BaCaIN in Pmm2, #25 / SCAN / unit-cell volume 134.3 Å³ / number of atoms in the cell 4
Lu2O5V in P212121, #19 / r2SCAN+U / conventional cell volume 388.2 Å³ / number of formula units Z 4 / volume per atom 12.13 Å³
Pb3ZrTi2O9 in Pm / MACE-MPA-0 (machine-learned potential) / unit cell volume 222.0 Å³ / number of atoms in the cell 15
SiTaTi in I4/mmm, #139 / HSE06 hybrid DFT / unit cell volume (12 atoms) 197.1 Å³
Al4GaInTe6 in Cm, #8 / HSE06+D3 / volume of the conventional unit cell (Z = 2) 721.9 Å³ / volume per atom 30.08 Å³
ScNbO4 in Cmmm / SevenNet-0 (machine-learned potential) / cell volume (12 atoms) 148.1 Å³
Na3PaSe8Y3 in R-3m, #166 / r2SCAN+rVV10 / unit-cell volume (hexagonal axes) 1215 Å³ / number of formula units Z 3
Al3LaPt4 in C2/m, #12 / DFT (PBEsol) / unit cell volume 278.1 Å³ / number of atoms in the cell 16 / volume per atom 17.38 Å³
KBaMg3As3 in P4/nmm / r2SCAN+rVV10 / unit cell volume 412.3 Å³ / number of atoms in the cell 16
La2Rh3 in Cmce / r2SCAN meta-GGA / unit cell volume 425.2 Å³ / number of atoms in the cell 20
AsClO in P21, #4 / r2SCAN meta-GGA / volume of the unit cell 142.2 Å³ / number of atoms in the cell 6
C4CdMg3O12 in R32, #155 / r2SCAN meta-GGA / cell volume V (hexagonal axes) 601.2 Å³ / number of atoms in the cell 60
AuGa3Ge2Sc3 in P-62m, #189 / r2SCAN+rVV10 / volume of the conventional unit cell 160.4 Å³ / number of atoms in the cell 9
La3YPd12 in P4/mmm / r2SCAN meta-GGA / unit-cell volume 291.0 Å³ / number of atoms in the cell 16
Ga5AlSb6 in P3m1 / DFT (PBEsol) / conventional cell volume 344.1 Å³ / number of formula units Z 1 / volume per atom 28.67 Å³
In2O4Sr in I4/mmm, #139 / rev-vdW-DF2 / unit cell volume 196.1 Å³ / number of atoms in the cell 14
Ca2O7Sn2Sr in I4/mmm, #139 / MACE-MPA-0 (machine-learned potential) / volume of the conventional unit cell (Z = 2) 337.5 Å³
Be3MgSe4 in P-43m, #215 / r2SCAN meta-GGA / conventional cell volume (Z = 1) 155.0 Å³
MoTi5 in P-1, #2 / r2SCAN meta-GGA / cell volume V 100.8 Å³ / number of formula units Z 1 / volume per atom 16.80 Å³
NiSn in P63/mmc, #194 / SevenNet-l3i5 (machine-learned potential) / cell volume 69.43 Å³ / number of atoms in the cell 4
MgNbO6Ta in P-421m, #113 / MACE-MPA-0 (machine-learned potential) / volume of the conventional unit cell (18 atoms) 213.1 Å³ / volume per atom 11.84 Å³
CeCl6Pu in P-6, #174 / r2SCAN+U / unit cell volume 208.2 Å³ / number of formula units Z 1
GeO4Si in C2, #5 / PET-MAD-S 1.6 (machine-learned potential) / volume of the conventional unit cell 369.1 Å³ / number of formula units Z 4
BaCu2Mg2 in Fmmm, #69 / r2SCAN meta-GGA / conventional cell volume (Z = 4) 471.9 Å³
Cl4Hg2InTl in P1, #1 / r2SCAN+rVV10 / volume of the unit cell 234.7 Å³ / number of formula units Z 1
CdHg3Se5Zn in Imm2, #44 / PET-MAD-S 1.6 (machine-learned potential) / unit-cell volume (20 atoms) 561.0 Å³
HfO4Ti in P21/c, #14 / WC / cell volume (12 atoms) 136.2 Å³ / volume per atom 11.35 Å³
BaPd2Au in R-3m / BEEF-vdW / unit-cell volume (hexagonal axes, 12 atoms) 309.4 Å³ / volume per atom 25.79 Å³
Na2O6UV2 in C2/m, #12 / r2SCAN+U / unit-cell volume (22 atoms) 285.1 Å³
Ba2Br6CsRb in Immm, #71 / r2SCAN meta-GGA / volume of the unit cell (40 atoms) 1826 Å³
HfS2 in Fd-3m, #227 / r2SCAN meta-GGA / volume of the conventional unit cell (48 atoms) 1112 Å³
diamond-cubic Ge in Fd-3m / MS2 / cell volume V (8 atoms) 182.7 Å³